Q: What does r2SCAN+rVV10 give for orthorhombic AuCa (Cmcm)?
A: The elastic shear modulus is 21 GPa and the tensile modulus is 57 GPa.

Q: What does HSE give for MgTiRh4Zn2 (I-4m2)?
A: The calculated bandgap is 0.00 eV.

Task: estimate the HLE16 result for monoclinic GaCsSe2 (C2/c).
Answer: mean high-frequency relative permittivity 3.361 and directionally averaged long-wavelength refractive index 1.833

Task: estimate the r2SCAN+rVV10 result for monoclinic SbAsO3 (Cc).
Answer: net magnetic moment μ 0.00 Bohr magnetons per atom

Q: What does r²SCAN give for tetragonal AgRhZr4 (P4/mmm)?
A: The Zr–Rh nearest-neighbor distance is 2.84 Å and the Zr–Ag nearest-neighbor distance is 3.02 Å.

Task: estimate the HSE06+D3 result for a 2D slab of monoclinic GeAsSe (C2/m) (2-layer).
Answer: cleavage energy 0.26 J/m²

Task: estimate the r2SCAN+U result for monoclinic CoSnP2O8 (P2_1/m).
Answer: net magnetic moment μ 0.00 Bohr magnetons per atom

Q: What does r²SCAN give for AlB2-type TiB2 (P6/mmm) (at T = 300 K) (remark: metallic, and in good metals electrons carry most of the heat; the lattice part leaves out scattering by electrons, so may be too high)?
A: The electronic thermal conductivity κ_e at 300 K estimated using the Wiedemann-Franz law is 110 W m-1 K-1, the a-axis lattice thermal conductivity is 150 W m-1 K-1, the lattice thermal conductivity along [010] is 150 W m-1 K-1 and the lattice thermal conductivity κ_l in the c direction is 120 W m-1 K-1.
In the lab, it shows a thermal conductivity of 64.4 W/(m K) (300 K) and a thermal conductivity of 64.4 W/(m K) (AlB2 type).

Q: What does r²SCAN give for Zr2InC MAX phase (P63/mmc)?
A: The high-energy cut-off of the phonon spectrum is 72 meV.

Task: estimate the r²SCAN result for orthorhombic TcCuO4 (Cmcm).
Answer: volume per atom 13.0 Å³/atom

Task: estimate the r²SCAN result for the (301) monoclinic BaSiC surface (P2).
Answer: surface energy per unit area 0.62 J/m²

Task: estimate the r²SCAN result for the (11-20) trigonal HgScRbBr6 surface (P312) (10.6 Å thick layer).
Answer: CBM depth below vacuum 4.72 eV

Task: estimate the PET-OMat-S (machine-learned potential) result for monoclinic AuAgSr2O4 (C2/m) (biaxial ε_∥ = +1%, (100) plane) (remark: without LO-TO splitting).
Answer: maximum zone-center phonon frequency (no LO-TO splitting) 533 cm^-1

Q: What does r2SCAN+rVV10 give for monoclinic PaScTl2Se4 (P2/m)?
A: The n(Tl 6s) per atom summed over filled states is 1.9, the E_F-referenced center of mass of the occupied Tl 6s partial DOS is -6.09 eV, the n(Tl 6p) per atom summed over filled states is 1.0, the n(Sc 3d) per atom summed over filled states is 1.7, the n(Pa 6d) per atom summed over filled states is 2.6 and the n(Pa 5f) per atom summed over filled states is 1.8.

Q: What does SevenNet-l3i5 (machine-learned potential) give for cubic Zr8CN (Fm-3m) (remark: without LO-TO splitting)?
A: The maximum zone-center phonon frequency (no LO-TO splitting) is 473 cm^-1.

Q: What does r2SCAN with HSE06 band edges give for interstitial Pd in HfO2 (Pca21) (in the growth that favours it most) (remark: further charges may be stable)?
A: The defect formation energy at the valence band maximum (q = -2) is 14.96 eV, the defect formation energy at the valence band maximum (q = -3) is 20.18 eV and the defect formation energy at the valence band maximum (q = -4) is 25.93 eV.

Task: estimate the r²SCAN result for tetragonal Pt4NbY2Ge3 (P-4m2).
Answer: Drude plasma frequency 2.25 eV, root mean square (RMS) electron velocity on the Fermi surface 2.47 ×10⁵ m/s, resistivity–mean free path product (ρλ) 28.2 ×10⁻¹⁶ Ω m², smallest principal plasma frequency 1.84 eV, maximum plasma frequency 2.43 eV and ρλ product along the best axis 24.8 ×10⁻¹⁶ Ω m²

Task: estimate the r2SCAN+rVV10 result for monoclinic Pt4HfS10 (C2/m) (remark: without LO-TO splitting).
Answer: maximum zone-center phonon frequency (no LO-TO splitting) 359 cm^-1

Q: What does r2SCAN+rVV10 with HSE06 band edges give for I-42d CuAlSe2(101) on C2/c Y2MoO6(110)?
A: The VBO (film relative to the substrate) is 2.21 eV and the CBO (film relative to the substrate) is 1.19 eV.

Q: What does r²SCAN give for tetragonal Cu8Ni4Y (I4/mmm)?
A: The resistivity–mean free path product along the worst axis is 14.3 ×10⁻¹⁶ Ω m².

Task: estimate the PET-OMat-S (machine-learned potential) result for rhombohedral In4GaAs3P2 (R3m).
Answer: min. optical phonon freq. at Γ (imag. as negative) 33.79 cm^-1

Q: What does r2SCAN+rVV10 give for ZnAl4S7 (Pmn21)?
A: The average phonon frequency of the Zn atoms is 147 cm^-1, the average phonon frequency of the Al atoms is 332 cm^-1 and the average phonon frequency of the S atoms is 257 cm^-1.

Task: estimate the SCAN+rVV10 result for monoclinic NiPt2Ti3Si3 (Cc).
Answer: calculated bandgap 1.06 eV

Task: estimate the r²SCAN result for tetragonal Al3Ni4Hf (P4/mmm).
Answer: principal component of the electric field gradient at the hafnium site -5.94 ×10²¹ V/m², quadrupole asymmetry parameter for hafnium 0.00, magnitude of the Hf quadrupole coupling constant 484 MHz, highest ν_NQR(Hf) 104 MHz, principal component of the electric field gradient at the nickel site 0.89 ×10²¹ V/m² and quadrupole asymmetry parameter for nickel 0.12

Q: What does r2SCAN+rVV10 with HSE06 band edges give for the hexagonal GaN(11-20)/rhombohedral Fe2O3(01-12) heterointerface?
A: The VBO (film relative to the substrate) is 0.369 eV and the CBO (film relative to the substrate) is 0.125 eV.

Q: What does r²SCAN give for Ca7HfN6 (Ibam)?
A: The bulk-to-shear modulus ratio is 1.93, the longitudinal sound velocity v_L is 6.19 km/s, the S-wave velocity V_S is 3.43 km/s, the mean sound speed is 3.82 km/s, the Debye temp. is 441 K and the κ_ph,min is 1.1 W m-1 K-1.

Q: What does HISS give for Ta substituting for Nb (site 1 of 2) in Nb3CN2 (R32) (1 in 24)?
A: The electronic DOS in a window of about ±0.4 eV centered on the Fermi energy is 0.275 states/eV per atom.

Q: What does HSE give for monoclinic Ga3In3Au2Ag4O12 (C2/m)?
A: The calculated smallest direct band-gap energy E_g,dir is 2.30 eV, the calculated electronic band gap E_g with SOC included is 1.31 eV, the mass per unit volume is 8.12 g/cm³ and the decomposition energy (negative if stable) is 49 meV/atom.

Task: estimate the r²SCAN result for tetragonal MnCuS2 (I-42d).
Answer: n(Cu 3d) per atom summed over filled states 9.6, E_F-referenced center of mass of the occupied Cu 3d partial DOS -2.37 eV, n(Mn 3d) per atom summed over filled states 5.3, E_F-referenced center of mass of the occupied Mn 3d partial DOS -3.07 eV, n(S 3p) per atom summed over filled states 4.9 and E_F-referenced center of mass of the occupied S 3p partial DOS -3.61 eV

Task: estimate the r²SCAN result for tetragonal NbBaO2N (P4mm).
Answer: elastic modulus c11 292 GPa, elastic modulus c12 109 GPa, elastic modulus c13 82.5 GPa, elastic modulus c33 75.6 GPa, elastic modulus c44 79.9 GPa and elastic modulus c66 106 GPa

Task: estimate the PET-OMAD-S (machine-learned potential) result for Cr6O (P-31m).
Answer: bulk modulus 260 GPa

Task: estimate the r²SCAN result for Rh2TaGa (I4/mmm).
Answer: current spin polarization P (majority minus minority) 0.00 %, lowest intraband plasma frequency over all polarization directions 1.87 eV, ħω_p (largest principal component) 4.47 eV, electron mean free path–resistivity product λρ_0 28.2 10⁻¹⁶ Ω m², resistivity–mean free path product along the most favorable axis 14.8 10⁻¹⁶ Ω m² and resistivity–mean free path product along the least favorable axis 51.3 10⁻¹⁶ Ω m²